[r2SCAN shifted to the HSE06 gap] orthorhombic Cu2InVS4 (copper indium vanadium sulfide) (Ama2): calculated E_onset − Eg = 0.08 eV, threshold energy for direct absorption of 10 per micrometer = 2.44 eV, direct optical absorption coefficient α at λ = 589 nm = 0.00 per μm, η_max of an ideal 0.5 μm thick solar cell (direct transitions only) = 18.6 %
[r2SCAN+rVV10] Ca2YbSbBr3 (P4/mmm): magnitude of CQ(Sb) = 1.64 MHz, max. NQR freq. (Sb) = 0.491 MHz
[r2SCAN] hexagonal elpasolite AlNaCs2F6: electron Fröhlich coupling constant = 4.18, stabilisation energy of the electron polaron = 160 meV, m*_pol (electron) = 1.3 m0, hole Fröhlich parameter αh = 30.3, average ħω_LO = 36 meV
[r2SCAN] trigonal MgZn2P2 (magnesium zinc phosphide) (P-3m1): Pugh's ratio B/G = 1.83, vl = 5.75 km/s, speed of sound (transverse waves) = 3.23 km/s, average speed of sound = 3.60 km/s, Debye temperature = 414 K, lower limit of lattice thermal conductivity = 1.0 W m⁻¹ K⁻¹
[r2SCAN, for the best-conducting or the mean polarisation] Mg3Hf5N8 (R-3m): lowest plasmon excitation energy (polarization-averaged or polarized along the best-conducting direction) = 1.94 eV
[r2SCAN+D3(BJ)-ATM] hexagonal Cu6ZnGa intermetallic (P-6m2), H_i[0], 24-site supercell, all Δμ = 0 relative to the elemental phases: E_f = 0.89 eV
[r2SCAN+U] monoclinic Rb2Ni(SeO4)2·6H2O(010) slab (P2_1/c), top layer O, then OH: half the trace of the surface stress tensor (tensile positive) = 0.2 N/m
[LDA] cubic Be5Zn intermetallic (F-43m): lowest zone-center optical phonon frequency (negative if imaginary) = 237.1 cm⁻¹
[r2SCAN] monoclinic Mg2CdO3 (magnesium cadmium oxide) (Cc), 600 K: cubic anharmonicity of the forces at classical thermal amplitudes as a percentage of the harmonic term = 29, percentage of the inverse lifetime of heat-carrying phonons due to four-phonon collisions = 13, percentage of lattice thermal conductivity from wave-like tunnelling = 6
[r2SCAN with HSE06 band edges] trigonal ZnMgSeS (P3m1), Vac_Mg: ZPL position for electron capture by a center of charge -1 = 0.94 eV, lattice relaxation energy for electron capture by the -1 charge state = 0.39 eV, mean phonon energy of the q → q − 1 electron-capture transition with q = -1 = 29 meV, Huang–Rhys factor (lower bound) for electron capture in the -1 charge state = 13.4, classical CC-diagram barrier to nonradiative electron trapping by a defect of charge -1 = 0.19 eV, peak emission energy Eem for electron capture at charge -1 (if radiative) = 0.55 eV
[r2SCAN] rhombohedral Mg2Co3Sb (magnesium cobalt antimonide) (R-3m): resistivity–mean free path product along the worst axis = 33.8 ×10⁻¹⁶ Ω m²
[HSE06] orthorhombic SnSr2SeS3 (Ama2): calculated bandgap energy = 3.19 eV
[r2SCAN+rVV10] C12H23N2P (Cmc21): energy above the convex hull = 119 meV per atom, cohesion energy = 4.32 eV/atom, mass per unit volume = 1.14 g/cm3
[r2SCAN] V4GeC2S (P-6m2): real dielectric function ε1(633 nm) = -4.8, absorptive part ε2 of the complex permittivity for 633 nm light = 16
[r2SCAN+rVV10] monoclinic C14H12CuN6NiO2 (C2/c): energy above the convex hull = 246 meV per atom, cohesion energy = 5.05 eV/atom, mass per unit volume = 1.89 g/cm3
[r2SCAN+rVV10 with HSE06 band edges] I4/mmm Rb2HgO2(101) grown on I4_1/amd YVO4(100): valence-band offset (film minus the substrate) = 2.32 eV, conduction-band offset (film minus the substrate) = 1.26 eV
[r2SCAN] rhombohedral FrBe2BO3F2 (R32): me* = 0.46 m0
[r2SCAN] cubic NbFeCoAl intermetallic (F-43m): average Bader volume of Nb = 13.6 Å³, average Bader volume of Fe = 15.9 Å³, average Bader volume of Co = 15.8 Å³, average Bader volume of Al = 7.4 Å³
[r2SCAN] KNa8In4 (I4/mmm): V/N = 31.6 Å^3/atom
[r2SCAN+rVV10 and r2SCAN] Se2O2F2 (C2): electron Fröhlich coupling constant = 3.65, stabilisation energy of the electron polaron = 155 meV, hole Fröhlich parameter αh = 2.75, E_bind of the hole polaron = 118 meV, hole polaron effective mass = 1.7 m0, average ħω_LO = 42 meV
[r2SCAN+U] rhombohedral HgIn2NpCl6 (mercury indium neptunium chloride) (R3): site-projected magnetic moment of Np = 2.89 μ_B
[r2SCAN+rVV10] Pnma TiSi(210) on Fd-3m ScNi2(100): separation work = 3.56 J/m2, minimum interfacial distance = 2.31 Å, contact potential difference = 0.117 eV
[r2SCAN+rVV10] trigonal Rb3Mg2SnBr9 (rubidium magnesium tin bromide) (P-3m1): dNN(Mg–Br) = 2.64 Å, dNN(Sn–Br) = 2.88 Å, dNN(Rb–Br) = 3.82 Å
[r2SCAN] tetragonal Ca2RhAgC (calcium rhodium silver carbide) (P4/mmm): CIELAB lightness L* = 73, CIELAB red-green coordinate a* = 2, color parameter b* = -2, colour coordinate C* (CIELAB) = 3
[r2SCAN+rVV10] CaSn2P2 (P63/mmc): me* = 0.32 m0
[HSE06] Pb2(PO4)I (P21/c): calculated bandgap energy = 3.76 eV
[r2SCAN] tetragonal LaScGe (lanthanum scandium germanide) (P4/nmm): La 5d orbital occupancy per atom = 2.2, occupied La 5d band center relative to the Fermi level = -1.80 eV, La 4f orbital occupancy per atom = 0.1, occupied La 4f band center relative to the Fermi level = -1.47 eV, Sc 3d orbital occupancy per atom = 1.8, occupied Sc 3d band center relative to the Fermi level = -1.66 eV
[r2SCAN] rhombohedral DyAl3 intermetallic (R-3m) (remark: without LO-TO splitting): highest optical phonon frequency at Γ = 307 cm⁻¹
[r2SCAN] tetragonal Au2Zn2In intermetallic (I4/mmm): DOS(EF) = 0.33 per eV per atom
[r2SCAN] RuRh3 (Pm-3m): real dielectric function ε1(633 nm) = -36, absorptive part ε2 of the complex permittivity for 633 nm light = 38
[HSE06] AgCuF6 (R-3), (11-20) surface, 7.9 Å film: calculated direct band gap = 1.322 eV, largest local spin magnetic moment μ_spin = 0.066 μ_B
[r2SCAN] orthorhombic La6Mg5Sn intermetallic (Cmmm): compression modulus = 37 GPa